* Au₄Ge₂Bi₃ in P-1, #2: DFT-r2SCAN mean Bader charge (Au) -0.60 e, mean Bader charge (Ge) 0.35 e, mean Bader charge (Bi) 0.57 e
* C₁₃H₆F₅NO₂ in P-1, #2: r²SCAN+rVV10 mean Bader charge (C) 0.43 e, mean Bader charge (H) 0.26 e, mean Bader charge (O) -1.21 e, mean Bader charge (N) -1.33 e, mean Bader charge (F) -0.67 e
* Rb₃TbHo₂O₆ in C2/m, #12: DFT-r2SCAN mean Bader charge (Rb) 0.81 e, mean Bader charge (Tb) 2.12 e, mean Bader charge (Ho) 2.13 e, mean Bader charge (O) -1.46 e
* Ba₂RhZn₆ in P-3m1, #164: DFT-r2SCAN mean Bader charge (Ba) 1.21 e, mean Bader charge (Rh) -1.01 e, mean Bader charge (Zn) -0.23 e
* silver hexafluoroaluminate in Fm-3m, #225: DFT-r2SCAN mean Bader charge (Ag) 0.82 e, mean Bader charge (Al) 2.63 e, mean Bader charge (F) -0.85 e
* Na₂PbGeCl₆ in R3, #146: r²SCAN+rVV10 mean Bader charge (Na) 0.88 e, mean Bader charge (Pb) 1.32 e, mean Bader charge (Ge) 1.20 e, mean Bader charge (Cl) -0.71 e
* Fe₃Mo₅N₈ in C2/m, #12: DFT-r2SCAN mean Bader charge (Fe) 1.15 e, mean Bader charge (Mo) 1.60 e, mean Bader charge (N) -1.43 e
* RbPbPS4 in Pnma: r²SCAN+rVV10 mean Bader charge (Rb) 0.85 e, mean Bader charge (Pb) 1.16 e, mean Bader charge (P) 1.61 e, mean Bader charge (S) -0.90 e
* Sr3Pd2Sn3 in C2/m: DFT-r2SCAN mean Bader charge (Sr) 1.36 e, mean Bader charge (Pd) -0.94 e, mean Bader charge (Sn) -0.73 e
* Ca3Cu7Ga2 in R-3m: DFT-r2SCAN mean Bader charge (Ca) 1.33 e, mean Bader charge (Cu) -0.53 e, mean Bader charge (Ga) -0.14 e
* YScIrO₆ in P-31c, #163: DFT-r2SCAN mean Bader charge (Y) 2.33 e, mean Bader charge (Sc) 2.11 e, mean Bader charge (Ir) 2.30 e, mean Bader charge (O) -1.12 e
* Y₂IrZn in Amm2, #38: DFT-r2SCAN mean Bader charge (Y) 1.60 e, mean Bader charge (Ir) -2.24 e, mean Bader charge (Zn) -0.96 e